DFT results

DFT (r2SCAN) predicts that Hf2CN (P4/mmm) has a minimum over directions of the r2SCAN phonon-limited resistivity ρ at 300 K of 11.00 μΩ·cm, a maximum-to-minimum directional resistivity ratio from the r²SCAN functional of 1.17, a Ziman resistivity ρ_e-ph at T = 77 K (r²SCAN) of 1.29 μΩ·cm, a temperature coefficient of the phonon-limited resistivity at 300 K in r2SCAN of 0.451 % per K, a Drude relaxation time at 300 K (r2SCAN) of 9.2 fs and a r2SCAN plasma frequency of 6.59 eV. DFT (PBEsol) predicts that a (101̄0)-oriented slab of NiCoGe (ca. 11 Å thick, in the ordered crystal's own setting) (remark: doubtful) has a cell length a of 2.726 Å, a lattice parameter b of 6.579 Å, a mean distance to the closest neighbouring atom of 2.373 Å and a vertical distance between the top and bottom atoms of 9.750 Å. r2SCAN+D4 predicts that C4H6N4O3S2 (P-1) (-1% biaxial strain in the (100) plane) (remark: doubtful) has a harmonic average of the effective mass of holes over crystal directions of 6.009 mₑ. r2SCAN+SOC predicts that CrTaO4 (P2/c) has an orbital magnetic moment of chromium with spins along the b axis of -0.032 μ_B.